DFT results

## AlB6 (No. 221)
DFT-PBE results
mass per unit volume: 2.14 g cm⁻³
formation energy with respect to competing phases: 351 meV per atom
cohesive energy (E_coh): 5.52 eV atom⁻¹
electronic density of states at the Fermi level N(EF): 0.40 per eV per atom

## RaBiO2Br (No. 141)
r2SCAN+rVV10 results
mass per unit volume: 7.59 g cm⁻³
formation energy with respect to competing phases: 7 meV per atom
cohesive energy (E_coh): 4.40 eV atom⁻¹

## Ta3Mo3B2P (P-62m), no spin
DFT-r2SCAN results
mass per unit volume: 11.98 g cm⁻³
cohesive energy (E_coh): 6.76 eV atom⁻¹
electronic density of states at the Fermi level N(EF): 0.479 per eV per atom

## calcium thiocyanate (Ca(SCN)2) (No. 14)
r2SCAN+rVV10 results
mass per unit volume: 1.97 g cm⁻³
formation energy with respect to competing phases: 230 meV per atom
cohesive energy (E_coh): 5.26 eV atom⁻¹

## LaBiTe (No. 129)
DFT-r2SCAN results
mass per unit volume: 7.96 g cm⁻³
formation energy with respect to competing phases: -78 meV per atom
cohesive energy (E_coh): 4.25 eV atom⁻¹
electronic density of states at the Fermi level N(EF): 0.11 per eV per atom

## Mn3As2 (No. 164)
r2SCAN+U results
mass per unit volume: 5.27 g cm⁻³

## TiGeO4 (Cmmm)
DFT-r2SCAN results
mass per unit volume: 5.17 g cm⁻³
formation energy with respect to competing phases: 15 meV per atom
cohesive energy (E_coh): 5.88 eV atom⁻¹

## K6TcAs4 (P63mc)
DFT-r2SCAN results
mass per unit volume: 2.84 g cm⁻³
formation energy with respect to competing phases: -11 meV per atom
cohesive energy (E_coh): 2.59 eV atom⁻¹
electronic density of states at the Fermi level N(EF): 0.56 per eV per atom

## NbPd2 (No. 71)
DFT-r2SCAN results
mass per unit volume: 10.87 g cm⁻³
formation energy with respect to competing phases: -34 meV per atom
cohesive energy (E_coh): 5.31 eV atom⁻¹
electronic density of states at the Fermi level N(EF): 0.58 per eV per atom

## NiMn2WO6 (No. 146)
r2SCAN+U results
mass per unit volume: 6.67 g cm⁻³
formation energy with respect to competing phases: 40 meV per atom

## LuAuSn (P-6m2), no spin
r2SCAN+rVV10 results
mass per unit volume: 12.25 g cm⁻³
cohesive energy (E_coh): 4.72 eV atom⁻¹
electronic density of states at the Fermi level N(EF): 0.154 per eV per atom

## BaAlSiH (P3m1)
r2SCAN+rVV10 results
mass per unit volume: 3.83 g cm⁻³
formation energy with respect to competing phases: -77 meV per atom
cohesive energy (E_coh): 3.84 eV atom⁻¹

## TlBa2SbO6 (P-3m1)
DFT-r2SCAN results
mass per unit volume: 7.47 g cm⁻³
formation energy with respect to competing phases: 43 meV per atom
cohesive energy (E_coh): 4.64 eV atom⁻¹

## Nb2TaC3 (No. 164)
DFT-PBEsol results
mass per unit volume: 10.14 g cm⁻³
mean nearest-neighbor separation: 2.216 Å
a-axis lattice constant: 3.144 Å
length of lattice vector c: 7.707 Å
average nearest-neighbor distance at the 6-coordinate Nb site: 2.228 Å

## ordered Zr0.5Ti0.5Cu (No. 99)
DFT-r2SCAN results
mass per unit volume: 7.03 g cm⁻³
formation energy with respect to competing phases: 47 meV per atom
cohesive energy (E_coh): 4.65 eV atom⁻¹
electronic density of states at the Fermi level N(EF): 0.63 per eV per atom

## ThPtGe (No. 109)
DFT-r2SCAN results
mass per unit volume: 12.51 g cm⁻³
formation energy with respect to competing phases: 27 meV per atom
cohesive energy (E_coh): 6.34 eV atom⁻¹
electronic density of states at the Fermi level N(EF): 0.67 per eV per atom

## lithium aluminum tetrafluoride (LiAlF4) (No. 20)
DFT-r2SCAN results
mass per unit volume: 2.78 g cm⁻³
cohesive energy (E_coh): 5.08 eV atom⁻¹

## CdBeSiSe4 (No. 82)
r2SCAN+rVV10 results
mass per unit volume: 4.71 g cm⁻³
formation energy with respect to competing phases: 21 meV per atom
cohesive energy (E_coh): 3.66 eV atom⁻¹

## AgCdAl8 (No. 160)
DFT-PBEsol results
mass per unit volume: 4.34 g cm⁻³
electronic density of states at the Fermi level N(EF): 0.34 per eV per atom

## LiPt2Al (I4/mmm)
DFT-r2SCAN results
mass per unit volume: 13.20 g cm⁻³
cohesive energy (E_coh): 5.15 eV atom⁻¹
electronic density of states at the Fermi level N(EF): 0.17 per eV per atom

## YSb3Se6 (R3m)
r2SCAN+D4 results
mass per unit volume: 5.57 g cm⁻³
formation energy with respect to competing phases: 40 meV per atom

## G-phase Sc6Ni16Ge7
DFT-r2SCAN results
mass per unit volume: 7.40 g cm⁻³
formation energy with respect to competing phases: -24 meV per atom
cohesive energy (E_coh): 4.94 eV atom⁻¹
electronic density of states at the Fermi level N(EF): 0.66 per eV per atom

## PbCuO2 (No. 129)
r2SCAN+rVV10 results
mass per unit volume: 8.98 g cm⁻³
formation energy with respect to competing phases: 142 meV per atom
cohesive energy (E_coh): 4.12 eV atom⁻¹

## CsNa2H3 (No. 71)
DFT-r2SCAN results
mass per unit volume: 2.57 g cm⁻³
formation energy with respect to competing phases: 6 meV per atom
cohesive energy (E_coh): 1.91 eV atom⁻¹

## Ce3Ru7Si6 (Cmmm)
DFT-r2SCAN results
mass per unit volume: 7.88 g cm⁻³
formation energy with respect to competing phases: 36 meV per atom
cohesive energy (E_coh): 6.10 eV atom⁻¹
electronic density of states at the Fermi level N(EF): 0.50 per eV per atom

## α-cristobalite gallium(III) phosphate
r2SCAN+rVV10 results
mass per unit volume: 3.44 g cm⁻³
formation energy with respect to competing phases: 15 meV per atom
cohesive energy (E_coh): 5.33 eV atom⁻¹
lab value: density 3.26 g/cm³ (orthorhombic (pseudotetragonal), metastable modification, X-ray density)

## NiSO4 (Cmcm)
DFT-PBE results
mass per unit volume: 3.85 g cm⁻³
formation energy with respect to competing phases: -88 meV per atom
cohesive energy (E_coh): 4.48 eV atom⁻¹
lab value: density 4.01 g/cm³ (orthorhombic (I), X-ray density, X-ray diffraction)

## Bi3O4Cl (P4/mmm)
DFT-r2SCAN results
mass per unit volume: 8.61 g cm⁻³
formation energy with respect to competing phases: -1 meV per atom
cohesive energy (E_coh): 3.79 eV atom⁻¹

## ScFe6Al6 (No. 71)
DFT-r2SCAN results
mass per unit volume: 5.04 g cm⁻³
formation energy with respect to competing phases: -15 meV per atom
cohesive energy (E_coh): 4.46 eV atom⁻¹
electronic density of states at the Fermi level N(EF): 0.43 per eV per atom

## Ba2RuH6 (Fm-3m)
DFT-r2SCAN results
mass per unit volume: 4.89 g cm⁻³
formation energy with respect to competing phases: -191 meV per atom
cohesive energy (E_coh): 3.38 eV atom⁻¹

## CsCuO2 (No. 63)
DFT-r2SCAN results
mass per unit volume: 4.33 g cm⁻³
formation energy with respect to competing phases: -78 meV per atom
cohesive energy (E_coh): 3.71 eV atom⁻¹

## Y6C2I7 (No. 12)
r2SCAN+rVV10 results
mass per unit volume: 5.46 g cm⁻³
formation energy with respect to competing phases: -13 meV per atom
cohesive energy (E_coh): 4.75 eV atom⁻¹
electronic density of states at the Fermi level N(EF): 0.26 per eV per atom